Simulation summary

the Co-Rh-Pt compound CoRh$_{6}$Pt (P4/mmm) was studied in PBEsol+DMFT, where its maximum dynamically screened moment of a d shell in the paramagnetic state equals 1.032 μB, its maximum short-time (τ = 0) d-shell moment equals 1.778 μB and its mass enhancement factor equals 1.546.

Within r2SCAN, Bi$_{6}$Se$_{4}$S$_{2}$Te$_{3}$ (P$\bar{1}$) is found to have a m$_{h}$* (harmonic average over directions) of 0.749 mₑ.

Within r2SCAN+rVV10, PrB$_{6}$(111) [Pm$\bar{3}$m] on a MgBr$_{2}$(0001) [P$\bar{3}$m1] substrate is found to have a closest atomic contact across the interface of 3.27 Å and an interface dipole Δ of 0.376 eV.

fluorite-type MgH$_{2}$ was studied in PBEsol, where its lowest zone-center optical phonon frequency (negative if imaginary) equals 716.6 cm^-1.

Within HSE06, Cd$_{2}$PbS$_{2}$Se (P1) is found to have a lowest zone-center optical phonon frequency (negative if imaginary) of 34.22 cm^-1.

A Hg vacancy in mercury beryllium selenide (HgBeSe$_{2}$) (Pna2$_{1}$) was studied in HSE06 (remark: further charges may be stable), where its transition level (0/+2) above E$_{v}$ equals 0.41 eV, its transition level (0/+2) below E$_{c}$ equals 1.51 eV, its transition level (-2/0) above E$_{v}$ equals 0.62 eV and its transition level (-2/0) below E$_{c}$ equals 1.30 eV.

glassy (TiO$_{2}$)$_{0.83}$(Al$_{2}$O$_{3}$)$_{0.17}$ was studied in r2SCAN+rVV10 (remark: a learned potential made the glass), where its 300 K min. thermal conductivity (Cahill-Pohl) equals 1.3 W/(m·K), its high-temperature limit of the Cahill-Pohl minimum thermal conductivity equals 1.5 W/(m·K), its P-wave velocity V$_{P}$ equals 6.76 km s⁻¹ and its transverse acoustic velocity equals 3.59 km s⁻¹.

titanium tantalum boride (TiTa$_{3}$B$_{8}$) (P6/mmm) was studied in Eliashberg theory (on r2SCAN's linear response, with PBEsol's spin-orbit correction), where its γ (r2SCAN, with SOC correction if any) equals 11.15 mJ/(mol K²), its anisotropic Eliashberg T$_{c}$ (r2SCAN, with any spin-orbit correction) equals 3.5 K, its electron-phonon interaction constant λ equals 0.55, its r2SCAN superconducting transition temperature from isotropic Eliashberg theory including any spin-orbit correction equals 3.2 K, its relative spread of the superconducting gap over the Fermi surface (r2SCAN, with any SOC correction) equals 51 % and its clean-limit London penetration depth (r2SCAN, with any spin-orbit correction) equals 34 nm.